Simulation summary

PET-OMat-S (machine-learned potential) run on Zn2Si (Fm-3m) finished: unit cell volume = 206.3 Å³, number of atoms in the cell = 12, volume per atom = 17.19 Å³